{"compound": "TmScIn2Te4", "space_group": "P2/m", "method": "r2SCAN+rVV10", "Im ε_inter at ħω = 3 eV": 16, "Im ε_inter at ħω = 5 eV": 9.1}
{"compound": "CaZnGa3", "space_group": "I-4m2", "method": "r2SCAN", "volume [Å3/atom]": 19}
{"compound": "C8H7SbO2", "space_group": "P21", "method": "LDA", "remark": "doubtful: it includes the strain energy of another functional's geometry", "enthalpy of formation [eV per atom]": -0.1}
{"compound": "P4/nmm ZrS(001) on Ia-3 Y2O3(110)", "method": "r2SCAN+rVV10", "minimum atom–atom distance between film and substrate [Å]": 2.05, "interface dipole potential [eV]": 1.19}